DFT results

compound; symmetry; functional; P K-edge linear dichroism [Mb]; energy of the first P K-edge peak below the conduction band minimum (BSE) [eV]
monoclinic Al2GaP3; Cc, monoclinic; BSE on r2SCAN; 0.11; -1.8